We ran r2SCAN on HfTi2Ir3 (space group P4/mmm) and found that its density of electronic states at εF is 0.67 per eV per atom.
We ran r2SCAN on ZrCuZn3 (space group P2_1/m) and found that its ⟨q_Bader⟩(Zr) is 1.43 e, its ⟨q_Bader⟩(Cu) is -0.34 e and its ⟨q_Bader⟩(Zn) is -0.36 e.
We ran r2SCAN+rVV10 with HSE06 band edges on P63/mmc MoS2(0001) on P-62m CaAgP(10-10) and found that its VBM of the film relative to the substrate is -1.23 eV and its CBM of the film relative to the substrate is 0.0717 eV.
When Nb5Si3B (space group P6_3/mcm) is calculated with r2SCAN, the reflectivity at 450 nm is 48 %, the reflectivity at 550 nm is 54 %, the reflectivity at 633 nm is 55 % and the reflectivity at 650 nm is 55 %.